Simulation summary

monoclinic BeCu<sub>2</sub>GeSe<sub>2</sub>S<sub>2</sub> (C2) / PBEsol+D3(BJ) (remark: doubtful: it includes the strain energy of another functional's geometry) / BeCu<sub>2</sub>GeS<sub>4</sub>–BeCu<sub>2</sub>GeSe<sub>4</sub> mixing energy (I-42m endmembers as reference): 2.766 meV atom⁻¹